| Crystal | Space group | Functional | Remark | Result |
|---|---|---|---|---|
| Li₂Si₃O₇ | Pbcm, no. 57 | r2SCAN+rVV10 | - | total spin moment 0.00 μB per formula unit |
| HgCs₂Te | Fm3̄m, no. 225 | r2SCAN+rVV10 | - | net moment per formula unit 0.00 μB |
| GdBO₃ | R3̄c, no. 167 | DFT (r2SCAN) | - | magnetic moment 0.00 μB per formula unit |
| Rh₃Co₂Fe₃ | Cmmm, no. 65 | DFT (r2SCAN) | - | magnetic moment 15.77 μB per formula unit |
| PrZn5 | P6/mmm | DFT (r2SCAN) | other calculations of this phase find no net moment | total magnetic moment per formula unit 2.38 μ_B |
| Al₂NiCo | P4/mmm, no. 123 | DFT-PBEsol | - | net magnetic moment 0.39 μB per formula unit |
| CdLa₃N | Pm3̄m, no. 221 | r2SCAN+rVV10 | - | total spin moment per formula unit 0.00 μB |
| CoFe₃B₂ | Fmm2, no. 42 | DFT (r2SCAN) | - | net moment per formula unit 8.26 μB |